Computed values

PtTa$_2$Se$_7$ [C2/m] was studied in r2SCAN, where its magnetic moment equals 0.00 μB/formula unit. C2Cl4F2 [Pnma] was studied in r2SCAN+D4, where its net moment equals 0.00 μB/formula unit. FeMoB2 [Amm2] was studied in r2SCAN, where its total spin moment equals 2.38 μB per formula unit. La$_3$Ni$_6$Ga$_2$ [Im-3m] was studied in r2SCAN, where its net magnetic moment per formula unit equals 0.00 μB. β′-gadolinium molybdate was studied in r2SCAN, where its total magnetic moment equals 0.00 μB/formula unit. LaMnIn$_5$ [P4/mmm] was studied in PBEsol (remark: other calculations of this phase find no net moment), where its net magnetic moment equals 2.65 μB per formula unit. Within r2SCAN, CaLaRe$_4$Si$_4$C$_2$ [P4/mmm] is found to have a magnetic moment per formula unit of 0.00 μB. CrMnRuAs [F-43m] was studied in PBEsol (remark: doubtful: a reported test of magnetic order or of stability may not show what is said of it; another spin order may be lower), where its total magnetic moment equals 1.99 μB per formula unit. Within PBE, Mn$_2$NbMoO$_8$ [Pm] (remark: doubtful; another spin order may be lower) is found to have a net magnetic moment per formula unit of 7.57 μB. Within r2SCAN+U, sodium nickel dioxide [Cmcm] is found to have a net magnetic moment of 0.00 μB per formula unit. Within BEEF-vdW, Y$_3$Fe$_5$O$_{12}$ garnet is found to have a net magnetic moment of 5.0 μB/formula unit. Within r2SCAN, SrCu$_3$SbO$_5$ [Pmmm] is found to have a net moment of 0.00 μB/formula unit. Within r2SCAN, La$_4$RuGaTe$_2$ [R-3m] is found to have a total magnetic moment of 0.00 μB per formula unit. CsMnVF$_6$ [Imma] was studied in r2SCAN, where its total magnetic moment equals 0.00 μB/formula unit. Within PBE, VPd$_3$Ni$_2$SiGe$_2$ [Pm] (remark: another spin order may be lower) is found to have a total magnetic moment per formula unit of 1.38 μB. Within PBE, fct iron platinum is found to have a net magnetic moment of 3.25 μB per formula unit. Within r2SCAN+rVV10, YPt7Si2 [I4/mmm] is found to have a total magnetic moment of 0.00 μB/formula unit. Within AM05, KMoBr6 [R-3m] (remark: another spin order may be lower) is found to have a magnetic moment of 0.99 μB/formula unit. Within revTPSS, HfV$_3$O$_8$ [C2/m] (remark: another spin order may be lower) is found to have a magnetic moment of 3.0 μB/formula unit. Within r2SCAN, VIrPt$_2$ [P4/mmm] is found to have a magnetic moment of 0.9 μB per formula unit. Within r2SCAN, Mn$_2$Pd$_2$B [Cmmm] is found to have a net moment per formula unit of 0.00 μB. Within r2SCAN+rVV10, GaTeBr [Pnnm] is found to have a net moment per formula unit of 0.00 μB. Within r2SCAN, SrCo$_4$Ga$_8$ [I4/mmm] is found to have a net magnetic moment of 5.38 μB/formula unit. Within LDA, Ti2RuCu2 [I4/mmm] is found to have a total magnetic moment of 0.00 μB per formula unit. Within PBE+U, GdNb$_3$O$_9$ [C2/m] (remark: another spin order may be lower) is found to have a magnetic moment of 6.99 μB per formula unit. Ba$_{11}$Sr$_4$YO$_{16}$ [I4/mmm] was studied in r2SCAN0, where its net magnetic moment equals 0.00 μB per formula unit. Sc$_4$Co$_4$Ge$_7$ [I4/mmm] was studied in r2SCAN, where its net magnetic moment equals 0.00 μB/formula unit. InAs$_4$Te$_7$ [P-3m1] was studied in r2SCAN+rVV10, where its net magnetic moment equals 0.00 μB/formula unit. Li2ZrS3 [C2/m] was studied in r2SCAN+D4, where its total spin moment equals 0.00 μB/formula unit. AuSiAs [Cc] was studied in r2SCAN+rVV10, where its magnetic moment equals 0.00 μB per formula unit. Within HISS, RhCo6Pt [P-6m2] is found to have a total magnetic moment of 13.21 μB/formula unit. Within BLYP, TiTaFePt [F-43m] (remark: another spin order may be lower) is found to have a magnetic moment of 1.24 μB per formula unit.